{"compound": "Sr5Sb4", "space_group": "Cmce, orthorhombic", "method": "r2SCAN+rVV10", "average partial charge on strontium by Bader partitioning [e]": 1.38, "average partial charge on antimony by Bader partitioning [e]": -1.73}
{"compound": "Li2Ac3Tl4", "space_group": "C2/m, monoclinic", "method": "r2SCAN meta-GGA", "average partial charge on lithium by Bader partitioning [e]": 0.84, "average partial charge on actinium by Bader partitioning [e]": 1.41, "average partial charge on thallium by Bader partitioning [e]": -1.48}
{"compound": "Sr3Au2Si4", "space_group": "C2/m, monoclinic", "method": "r2SCAN meta-GGA", "average partial charge on strontium by Bader partitioning [e]": 1.42, "average partial charge on gold by Bader partitioning [e]": -1.39, "average partial charge on silicon by Bader partitioning [e]": -0.37}
{"compound": "ThPN3", "space_group": "Cmcm", "method": "r2SCAN meta-GGA", "average partial charge on thorium by Bader partitioning [e]": 2.65, "average partial charge on phosphorus by Bader partitioning [e]": 3.59, "average partial charge on nitrogen by Bader partitioning [e]": -2.08}
{"compound": "La2Rh2Zn", "space_group": "C2/c, monoclinic", "method": "r2SCAN meta-GGA", "average partial charge on lanthanum by Bader partitioning [e]": 1.30, "average partial charge on rhodium by Bader partitioning [e]": -1.20, "average partial charge on zinc by Bader partitioning [e]": -0.19}
{"compound": "Tl6MgCl8", "space_group": "Fm-3m, cubic", "method": "r2SCAN+rVV10", "average partial charge on thallium by Bader partitioning [e]": 0.74, "average partial charge on magnesium by Bader partitioning [e]": 1.74, "average partial charge on chlorine by Bader partitioning [e]": -0.77}
{"compound": "C5H10Cl4N3O2P3", "space_group": "P-1, triclinic", "method": "r2SCAN+rVV10", "average partial charge on carbon by Bader partitioning [e]": 0.17, "average partial charge on hydrogen by Bader partitioning [e]": 0.04, "average partial charge on phosphorus by Bader partitioning [e]": 3.48, "average partial charge on oxygen by Bader partitioning [e]": -1.37, "average partial charge on nitrogen by Bader partitioning [e]": -2.14, "average partial charge on chlorine by Bader partitioning [e]": -0.62}
{"compound": "Ag6RhF12", "space_group": "R-3", "method": "r2SCAN meta-GGA", "average partial charge on silver by Bader partitioning [e]": 1.03, "average partial charge on rhodium by Bader partitioning [e]": 1.81, "average partial charge on fluorine by Bader partitioning [e]": -0.67}
{"compound": "AcP2", "space_group": "Cc, monoclinic", "method": "r2SCAN+rVV10", "average partial charge on actinium by Bader partitioning [e]": 1.86, "average partial charge on phosphorus by Bader partitioning [e]": -0.93}
{"compound": "CaZn5Ga2", "space_group": "Immm, orthorhombic", "method": "r2SCAN meta-GGA", "average partial charge on calcium by Bader partitioning [e]": 1.40, "average partial charge on zinc by Bader partitioning [e]": -0.10, "average partial charge on gallium by Bader partitioning [e]": -0.44}
{"compound": "CeBrCl3", "space_group": "C2/m, monoclinic", "method": "r2SCAN+rVV10", "average partial charge on cerium by Bader partitioning [e]": 2.17, "average partial charge on bromine by Bader partitioning [e]": -0.46, "average partial charge on chlorine by Bader partitioning [e]": -0.57}
{"compound": "Ba5In4Sb6", "space_group": "Pmmn", "method": "r2SCAN+rVV10", "average partial charge on barium by Bader partitioning [e]": 1.30, "average partial charge on indium by Bader partitioning [e]": 0.20, "average partial charge on antimony by Bader partitioning [e]": -1.22}
{"compound": "BiNi2Se3", "space_group": "P-3m1, trigonal", "method": "r2SCAN meta-GGA", "average partial charge on bismuth by Bader partitioning [e]": 0.73, "average partial charge on nickel by Bader partitioning [e]": 0.34, "average partial charge on selenium by Bader partitioning [e]": -0.47}
{"compound": "Hf2VCr3", "space_group": "R-3m", "method": "r2SCAN meta-GGA", "average partial charge on hafnium by Bader partitioning [e]": 1.13, "average partial charge on vanadium by Bader partitioning [e]": -0.04, "average partial charge on chromium by Bader partitioning [e]": -0.74}
{"compound": "TiRh2Pt5", "space_group": "Pbam, orthorhombic", "method": "r2SCAN meta-GGA", "average partial charge on titanium by Bader partitioning [e]": 1.66, "average partial charge on rhodium by Bader partitioning [e]": 0.00, "average partial charge on platinum by Bader partitioning [e]": -0.33}
{"compound": "La8CuMn7O24", "space_group": "P4/mmm, tetragonal", "method": "r2SCAN+U", "average partial charge on lanthanum by Bader partitioning [e]": 2.17, "average partial charge on copper by Bader partitioning [e]": 1.13, "average partial charge on manganese by Bader partitioning [e]": 1.83, "average partial charge on oxygen by Bader partitioning [e]": -1.31}